1. Sr2RhN2 (I4/mmm, tetragonal): DFT-r2SCAN electrons per atom (filled shells, Rh 4d) 7.7, band centre from the Fermi level (filled shells, Rh 4d) -3.00 eV, electrons per atom (filled shells, N 2p) 4.4, band centre from the Fermi level (filled shells, N 2p) -3.00 eV
2. TiNi12Al3 (P4/mmm, tetragonal): DFT-r2SCAN electrons per atom (filled shells, Ti 3d) 3.0, band centre from the Fermi level (filled shells, Ti 3d) -2.77 eV, electrons per atom (filled shells, Ni 3d) 8.9, band centre from the Fermi level (filled shells, Ni 3d) -2.09 eV, electrons per atom (filled shells, Al 3p) 2.4, band centre from the Fermi level (filled shells, Al 3p) -4.36 eV
3. PbNp2O8 (C2/m): DFT-r2SCAN electrons per atom (filled shells, Np 5f) 3.6, band centre from the valence band top (filled shells, Np 5f) -2.37 eV, electrons per atom (filled shells, O 2p) 4.4, band centre from the valence band top (filled shells, O 2p) -2.65 eV
4. Ni3ZnGa3 (Ia-3d, cubic): DFT-r2SCAN electrons per atom (filled shells, Ga 4p) 2.5, band centre from the Fermi level (filled shells, Ga 4p) -4.25 eV
5. Sc3InN2 (P6_3/mmc, hexagonal): DFT-r2SCAN electrons per atom (filled shells, Sc 3d) 1.6, band centre from the Fermi level (filled shells, Sc 3d) -2.91 eV, electrons per atom (filled shells, In 5s) 1.2, band centre from the Fermi level (filled shells, In 5s) -5.22 eV, electrons per atom (filled shells, In 5p) 2.3, band centre from the Fermi level (filled shells, In 5p) -2.32 eV
6. Zr9Mo4Ir (P6_3/mmc, hexagonal): DFT-r2SCAN electrons per atom (filled shells, Zr 4d) 3.0, band centre from the Fermi level (filled shells, Zr 4d) -1.63 eV, electrons per atom (filled shells, Mo 4d) 5.3, band centre from the Fermi level (filled shells, Mo 4d) -2.00 eV, electrons per atom (filled shells, Ir 5d) 8.0, band centre from the Fermi level (filled shells, Ir 5d) -3.56 eV
7. In8Bi (I4/mmm, tetragonal): DFT-r2SCAN electrons per atom (filled shells, Bi 6p) 3.0, band centre from the Fermi level (filled shells, Bi 6p) -2.90 eV
8. Bi2InNbO7 (Imma): DFT-r2SCAN electrons per atom (filled shells, In 5p) 0.7, band centre from the valence band top (filled shells, In 5p) -3.32 eV, electrons per atom (filled shells, Nb 4d) 2.5, band centre from the valence band top (filled shells, Nb 4d) -4.08 eV, electrons per atom (filled shells, O 2p) 4.9, band centre from the valence band top (filled shells, O 2p) -2.52 eV